{"formula": "LiLaCuGe₂ (1 0 3)", "sg": "I4̄m2", "xc": "r2SCAN", "remark": "on the LiGe side of (103), N next to La, H to Ge and Li", "r²SCAN co-adsorption energy of adjacent NH₃ fragments [eV]": -0.72}
{"formula": "Ca₂CuO₂Br", "sg": "R3̄m", "xc": "HSE06", "calculated minimum direct band gap [eV]": 4.25, "calculated band gap in the presence of spin-orbit coupling [eV]": 4.16}
{"formula": "K₃Y₂PuSe₆", "sg": "C2/m", "xc": "r2SCAN+rVV10", "nearest-neighbour bond length d(Y–Se) [Å]": 2.88, "nearest-neighbour bond length d(Pu–Se) [Å]": 2.93, "nearest-neighbour bond length d(K–Se) [Å]": 3.25}
{"formula": "Zr2Ir2BiSb", "sg": "Pm", "xc": "r2SCAN", "electron effective mass along [010] [m₀]": 0.23, "m_e* at 12° from c [m₀]": 0.24, "CB effective mass m_e* at 12° from the a* direction [m₀]": 0.27}
{"formula": "ordered Ga₀.₂₅Al₀.₇₅Sb", "sg": "P4̄3m", "xc": "PBEsol", "average volume per atom [Å³/atom]": 29.0}
{"formula": "Cr₃TiN₄", "sg": "P6̄m2", "xc": "r2SCAN", "average volume per atom [Å³/atom]": 8.4}
{"formula": "NiPdSn₄", "sg": "P4/mmm", "xc": "r2SCAN", "mean Bader basin volume V_Bader of Ni [Å3]": 15.5, "mean Bader basin volume V_Bader of Pd [Å3]": 20.7, "mean Bader basin volume V_Bader of Sn [Å3]": 23.1}
{"formula": "Ru₀.₅Rh₀.₅Al", "sg": "Pm3̄m", "case": "random solid solution", "xc": "r2SCAN", "average volume per atom [Å³/atom]": 13.2}